Simulation summary

tetragonal CsInCl₃ (space group I4/m); r2SCAN; heat of formation -1.74 eV atom⁻¹
monoclinic Sc₅SnTe₅ (space group C2/m); r2SCAN+rVV10; real permittivity ε′ at 633 nm 8.7; dielectric loss factor ε″ at 633 nm wavelength 10
tetragonal ScTiCo (space group P4/nmm); r2SCAN; optical absorption per unit volume of a small spherical particle in water between 400 and 700 nm 11 μm²/μm³; optical absorption per unit volume of a small spherical particle in water between 700 and 1350 nm 4.9 μm²/μm³
monoclinic C₁₁H₁₃F₃O₇ (space group P2₁); r2SCAN+rVV10; distance to the convex hull 235 meV atom⁻¹; crystal binding energy relative to isolated atoms 4.73 eV atom⁻¹; ρ_calc 1.61 g/cm3